* Co2Pt3 in P-3m1, double counting: fixed, bands: r2scan, kelvin: 600: r²SCAN+DMFT at 600 K with a fixed double counting proportion of states on the magnetic ions at the poorer edge of the DMFT band gap, defined as 0 if the gap is absent or set by a broad band 0.00 %, electronic heat capacity coefficient by DMFT 91.0 mJ/(mol K²)
* trirutile CoTa2O6: harmonic phonons (r²SCAN, with PBEsol+U's Born charges) ω_upper/ω_lower of the lowest phonon gap (r2SCAN, 1 if none) 1.01, ZPVE (r²SCAN) 66.8 meV per atom, r2SCAN phonon entropy S_ph(298 K) 179.1 J/(mol K), lattice specific heat at 298 K in the harmonic approximation (r2SCAN) 171.0 J/(mol K)
* Rh3NiGa2 (11-20) in P-3m1, 6.3 Å film: PBEsol+DMFT Sommerfeld parameter γ 26.760 mJ/(mol K²)
* TiRuRh2 in P4/mmm: r²SCAN energy above the hull (EAH) 80 meV per atom, cohesive energy of the solid 5.97 eV per atom, density of states at the Fermi level 1.10 per eV per atom, bare linear specific-heat coefficient γ_b 10.40 mJ/(mol K²), calculated density 10.55 g/cm3
* Mg3ZrAu2 in Pmc2_1: r²SCAN energy above the hull (EAH) 39 meV per atom, cohesive energy of the solid 3.42 eV per atom, density of states at the Fermi level 0.51 per eV per atom, bare linear specific-heat coefficient γ_b 7.14 mJ/(mol K²), calculated density 8.03 g/cm3, E_form (SOC) -0.495 eV per atom
* CeAuSi in P-6m2: r²SCAN energy above the hull (EAH) 16 meV per atom, cohesive energy of the solid 4.88 eV per atom, density of states at the Fermi level 0.67 per eV per atom, bare linear specific-heat coefficient γ_b 4.74 mJ/(mol K²), calculated density 8.92 g/cm3
* Y2Ag3Cd3 in R3m: r²SCAN energy above the hull (EAH) 2 meV per atom, cohesive energy of the solid 2.81 eV per atom, density of states at the Fermi level 0.51 per eV per atom, bare linear specific-heat coefficient γ_b 9.52 mJ/(mol K²), calculated density 8.18 g/cm3
* Ba4Nb3VO12 in Im-3m: r²SCAN+U energy above the hull (EAH) 15 meV per atom, density of states at the Fermi level 0.15 per eV per atom, bare linear specific-heat coefficient γ_b 7.2 mJ/(mol K²), calculated density 6.50 g/cm3